CsBaAs in F-43m by r2SCAN+rVV10 -> volume of the unit cell 524.2 Å³, number of atoms in the cell 12
CuAl2AsS2 in I-4m2 by PET-OMat-S (machine-learned potential) -> unit cell volume (Z = 2) 242.6 Å³